When P4/nmm LaOCl(001) on Im-3m W(100) is calculated with r2SCAN+rVV10 (remark: this method missed its lab check), the film material's bulk static relative permittivity normal to the interface is 10.5 and the high-frequency relative permittivity ε∞ of the film's bulk crystal along the interface normal is 3.95.
We ran r2SCAN+rVV10 on La2SiO5(100)/WSi2(001) (remark: this method missed its lab check) and found that its film material's bulk static relative permittivity normal to the interface is 13.4 and its high-frequency relative permittivity ε∞ of the film's bulk crystal along the interface normal is 3.68.
When Pnma LaLuO3(100) on Fm-3m Pd(100) is calculated with r2SCAN+rVV10 (remark: this method missed its lab check), the film material's bulk static relative permittivity normal to the interface is 25.0 and the high-frequency relative permittivity ε∞ of the film's bulk crystal along the interface normal is 4.44.